{"compound": "trilithium tantalate (Li3TaO4)", "space_group": "C2/m", "method": "r2SCAN meta-GGA", "total magnetic moment [μB per formula unit]": 0.00}
{"compound": "melilite-type dibarium magnesium disilicate", "method": "r2SCAN meta-GGA", "magnetic moment per formula unit [μB]": 0.00}
{"compound": "lithium copper phosphide (Li6Cu4P5)", "space_group": "I-4", "method": "DFT (PBEsol)", "magnetic moment [μB/formula unit]": 0.00}
{"compound": "intermetallic PdCo2Sn2", "space_group": "Pmma", "method": "DFT (PBEsol)", "remark": "another spin order may be lower", "magnetic moment per formula unit [μB]": 0.64}